First-principles data

BaSr3Mg2Sb2As2 in Cm by r2SCAN -> mean distance from Sb to its 2 nearest neighbours 3.019 Å, mean distance from As to its 2 nearest neighbours 2.694 Å